r²SCAN predicts that BaCr2F7 in Cc has a unit cell volume of 545.2 Å³ and a number of formula units Z of 4. GGA-PBEsol predicts that tetragonal Co5Al in No. 123 has a unit cell volume of 65.24 Å³ and a number of atoms in the cell of 6. GGA-PBEsol gives CaAgBi in F-43m a unit cell volume of 322.6 Å³ and a number of atoms in the cell of 12. r2SCAN+rVV10 gives monoclinic HfInBiSe in No. 3 a unit cell volume (80 atoms) of 2334 Å³.